At the r²SCAN level, Y$_{3}$Al intermetallic [Pm$\bar{3}$m, cubic] shows a formation energy from the elements of -0.19 eV atom⁻¹.
According to r²SCAN, LuYS3 [Pnma] has a volume per atom of 22.8 Å³/atom.